r2SCAN meta-GGA gives ScRhIrAl (space group No. 216) a lightness (L*) of 75, an a* of 9, a b* of 10 and a chroma C* of 14.
r2SCAN+rVV10 gives CaAs (space group P63/mmc) a lightness (L*) of 67, an a* of 9, a b* of -6 and a chroma C* of 10.
r2SCAN meta-GGA gives Ba2Ag4In3Ga (space group No. 115) a lightness (L*) of 87, an a* of -2, a b* of 8 and a chroma C* of 8.
r2SCAN meta-GGA predicts that Pd4Ge (space group No. 65) has a lightness (L*) of 79, an a* of 0.00, a b* of 2 and a chroma C* of 2.
r2SCAN meta-GGA gives MnCo3Ga4 (space group No. 123) a lightness (L*) of 74, an a* of 0.00, a b* of 4 and a chroma C* of 4.
r2SCAN meta-GGA predicts that FeNi2 (space group Cmcm) has a lightness (L*) of 84, an a* of -2, a b* of 0.00 and a chroma C* of 2.
r2SCAN meta-GGA gives Ti2MnNiPd2Al2 (space group No. 115) a lightness (L*) of 77, an a* of 0.00, a b* of -1 and a chroma C* of 1.
r2SCAN meta-GGA predicts that Rh2PtSn4 (space group No. 12) has a lightness (L*) of 78, an a* of 0.00, a b* of 6 and a chroma C* of 6.
r2SCAN meta-GGA predicts that ScFe6Si6 (space group P6/mmm) has a lightness (L*) of 76, an a* of -1, a b* of 5 and a chroma C* of 5.
r2SCAN meta-GGA predicts that Sc3Sb2S (space group P-3m1) has a lightness (L*) of 71, an a* of 1, a b* of 3 and a chroma C* of 3.
r2SCAN meta-GGA predicts that La2Ni2Sn3 (space group No. 63) has a lightness (L*) of 74, an a* of 0.00, a b* of 0.00 and a chroma C* of 0.00.
r2SCAN meta-GGA gives Mg5Rh2Ir (space group I4/mmm) a lightness (L*) of 84, an a* of -3, a b* of 8 and a chroma C* of 8.
r2SCAN meta-GGA predicts that LuNiP (space group No. 194) has a lightness (L*) of 74, an a* of 0.00, a b* of 20 and a chroma C* of 20.
r2SCAN+rVV10 gives Ca4PtBiO (space group No. 107) a lightness (L*) of 66, an a* of -1, a b* of -2 and a chroma C* of 3.
r2SCAN meta-GGA predicts that La2Au4GaGe3 (space group No. 115) has a lightness (L*) of 78, an a* of -2, a b* of 3 and a chroma C* of 4.
r2SCAN meta-GGA gives Hf2MnCu (space group No. 123) a lightness (L*) of 74, an a* of -3, a b* of 8 and a chroma C* of 8.